Computed values

r2SCAN predicts that Ti4Nb5In2 (C2/m, monoclinic) has an energy above hull of 71 meV/atom, a cohesive energy of 5.14 eV/atom, a states at Fermi level of 0.87 per eV per atom, an unenhanced Sommerfeld coefficient of 22.7 mJ/(mol K²) and a density of 7.35 g/cm³.